Mo2SeS3 in P3m1
functional: r²SCAN+rVV10
vibrational entropy (50 K): 7.8 J/(mol K)
vibrational entropy (100 K): 31.2 J/(mol K)
vibrational entropy (200 K): 88.2 J/(mol K)
vibrational entropy (298 K): 136.2 J/(mol K)
vibrational entropy (600 K): 232.2 J/(mol K)
vibrational entropy (1000 K): 306.6 J/(mol K)

Pd3AuSb8 in R-3, (0001)-oriented surface, 3.8 Å thin film
functional: PBEsol+DMFT
electronic heat capacity coefficient γ: 14.12 mJ/(mol K²)

BaPd2Zn2 in I4/mmm
functional: r²SCAN
energy above hull: 49 meV/atom
cohesive energy: 3.17 eV/atom
states at Fermi level: 0.33 per eV per atom
unenhanced Sommerfeld coefficient: 3.90 mJ/(mol K²)
density: 7.65 g/cm³

InSnF6 in Fm-3m
functional: r²SCAN
energy above hull: 123 meV/atom
cohesive energy: 3.95 eV/atom
states at Fermi level: 0.17 per eV per atom
unenhanced Sommerfeld coefficient: 3.12 mJ/(mol K²)
density: 3.90 g/cm³
formation energy with spin-orbit coupling: -2.578 eV/atom